DFT results

Formula	Space group	Theory	Result
Cr2RhTe6	P-31m	r2SCAN+rVV10	3d-projected local density of states at the Fermi level per eV per chromium atom 0.31; 4d-projected local density of states at the Fermi level per eV per rhodium atom 0.54; 5s-projected local density of states at the Fermi level per eV per tellurium atom 0.011; 5p-projected local density of states at the Fermi level per eV per tellurium atom 0.50
Ba2Zn7In	P-4m2	r2SCAN meta-GGA	5d-projected local density of states at the Fermi level per eV per barium atom 1.33; 3d-projected local density of states at the Fermi level per eV per zinc atom 0.008; 5s-projected local density of states at the Fermi level per eV per indium atom 0.056; 5p-projected local density of states at the Fermi level per eV per indium atom 0.79